DFT results

Formula & Space group & System & Functional & Result \\
\hline
RuCu8 & I4/mmm & - & PET-OMat-S (machine-learned potential) & volume 12.1 Å³ per atom \\
cubic zinc peroxide & - & N at the O position & HSE & (0/+) donor level above the valence band 0.52 eV; donor ionization energy (0/+) 3.95 eV; acceptor ionization energy (-/0) 2.13 eV; (-/0) acceptor level below the conduction band 2.34 eV \\
hexagonal NbTiSiC & P63mc, no. 186 & - & HSE & volume 13.1 Å³ per atom \\
tetragonal ZnCo2Ti2 & P4/mbm, no. 127 & - & r²SCAN & Fermi-level density of states 0.86 per eV per atom \\
EuMg5Bi2Sb2 & P-3m1 & - & r2SCAN+rVV10 & mean Bader atomic volume of europium 22.4 Å³; mean Bader atomic volume of magnesium 7.9 Å³; mean Bader atomic volume of bismuth 56.8 Å³; mean Bader atomic volume of antimony 53.8 Å³ \\
monoclinic YSb3Se6 & P21/m, no. 11 & - & HSE & calculated band gap 1.28 eV \\
wurtzite aluminum antimonide & P63mc, no. 186 & Ti at the Al position & r2SCAN+rVV10 with HSE06 band edges & unpaired-electron count n_unp at a net charge of +1 0.00; unpaired-electron count n_unp at a net charge of 0 1; unpaired-electron count n_unp at a net charge of -1 2 \\
CaY2Ag3 & P4/mmm & - & r²SCAN & Fermi-level density of states 0.61 per eV per atom \\